DFT results

| Formula | Space group | Functional | Remark | Total spin moment [μB per formula unit] |
|---|---|---|---|---|
| Pd3Se4 | R-3m, No. 166 | optB86b-vdW | - | 0.00 |
| Ru3AlSb4 | Cmc21 | r²SCAN+rVV10 | - | 0.00 |
| Mn3Cr2Fe3Co3Si5 | R3m | PBEsol | doubtful; another spin order may be lower | 8.04 |
| NbFeCoSi | F-43m, No. 216 | WC | another spin order may be lower | 1.97 |